DFT results

PBEsol predicts that SrCaNb2O6 [P4/mmm] has a unit cell volume of 127.7 Å³ and a number of formula units Z of 1. r2SCAN predicts that Cu3Re4C [P-6m2, No. 187] has a cell volume of 101.8 Å³ and a number of atoms in the cell of 8. PBEsol predicts that L10 FeNi has a unit cell volume (Z = 1) of 21.51 Å³ and a volume per atom of 10.76 Å³. SevenNet-0 (machine-learned potential) predicts that LaHO2 [P21/m] has a volume of the conventional unit cell of 108.8 Å³, a number of formula units Z of 2 and a volume per atom of 13.61 Å³. HSE06 predicts that Pb2(BO3)Br [P321] has a volume of the conventional unit cell of 148.6 Å³ and a number of atoms in the cell of 7. r²SCAN+U+rVV10 gives C2H9Cl2NNiO4 [P21, No. 4] a unit-cell volume (Z = 2) of 361.4 Å³ and a volume per atom of 9.510 Å³. r²SCAN+rVV10 gives ThNa3Br7 [Cm, No. 8] a cell volume of 732.6 Å³ and a number of formula units Z of 2. r2SCAN predicts that ZrHf3N4 [P-6m2, No. 187] has a conventional cell volume of 93.80 Å³ and a number of formula units Z of 1. PET-OMat-S (machine-learned potential) gives AlFe3O6 [R3, No. 146] a cell volume (hexagonal axes, 30 atoms) of 302.8 Å³. MACE-MPA-0 (machine-learned potential) predicts that TaNb3Ru2 [Amm2] has a cell volume (12 atoms) of 199.4 Å³. rVV10 predicts that C20H14S2 [P21/c, No. 14] has a unit cell volume (72 atoms) of 705.3 Å³. PET-MAD-S 1.6 (machine-learned potential) gives Ru4ZrHf3Sb4 [P-43m, No. 215] a unit-cell volume of 250.2 Å³ and a number of formula units Z of 1. HSE06 predicts that Ag8Ni [I4/mmm, No. 139] has a cell volume V (18 atoms) of 303.6 Å³. rVV10 gives gamma-CuTi-type AgZr a unit cell volume (4 atoms) of 82.46 Å³. HSE06 gives SnZnCdHgCs2Sb4 [C222, No. 21] a volume of the unit cell (Z = 4) of 1567 Å³. PBEsol predicts that Mn4Ce4SiGe3 [I4mm, No. 107] has a unit cell volume of 442.2 Å³ and a number of formula units Z of 2. PBEsol+U predicts that TiHfPbCaO6 [P-421m, No. 113] has a cell volume V of 250.5 Å³ and a number of formula units Z of 2. PET-OMat-S (machine-learned potential) gives In2GeF6 [C2/m, No. 12] a volume of the unit cell of 333.4 Å³ and a number of atoms in the cell of 18. r2SCAN predicts that In2AgLi2 [R3m, No. 160] has a unit cell volume (hexagonal axes, 15 atoms) of 285.3 Å³. r²SCAN+rVV10 gives SnTm2Te [I41/amd, No. 141] a unit-cell volume (Z = 4) of 453.4 Å³. PBEsol gives PtCo2CuRuAl5 [Cm] a volume of the conventional unit cell of 275.6 Å³ and a number of formula units Z of 2. OFR2 gives InPd5 [P4/mmm, No. 123] a unit cell volume of 92.91 Å³ and a number of formula units Z of 1. PBE+D3(BJ) predicts that PtZrSe2Te2 [Pm, No. 6] has a cell volume V (6 atoms) of 144.4 Å³ and a volume per atom of 24.06 Å³. r2SCAN gives Pt5Co3Fe2 [P4/mmm, No. 123] a cell volume V (Z = 1) of 135.6 Å³. PBEsol gives Sn2ZnAu3Sc3 [Amm2, No. 38] a unit cell volume (18 atoms) of 350.5 Å³. r2SCAN predicts that potassium fluorotantalate [Pnma, No. 62] has a unit-cell volume of 640.8 Å³, a number of formula units Z of 4 and a volume per atom of 16.02 Å³. PET-OMAD-S (machine-learned potential) gives GeCSe4 [Cc, No. 9] a volume of the unit cell of 602.4 Å³ and a number of formula units Z of 4. PET-OMAD-S (machine-learned potential) gives AlIn3N2P2 [Amm2, No. 38] a cell volume of 297.5 Å³ and a number of formula units Z of 2. SevenNet-0+D3(BJ) (machine-learned potential) predicts that MoW2S3Se3 [Cm, No. 8] has a volume of the conventional unit cell of 336.0 Å³ and a number of formula units Z of 2. PBEsol gives Cd2BaO3 [P-3m1, No. 164] a volume of the unit cell of 91.12 Å³ and a number of atoms in the cell of 6. BEEF-vdW gives Ca4LiB3N6 [Im-3m, No. 229] a unit cell volume (Z = 2) of 366.5 Å³. PET-MAD-S 1.6 (machine-learned potential) predicts that SnCdCa2 [Fm-3m, No. 225] has a unit cell volume (Z = 4) of 441.7 Å³.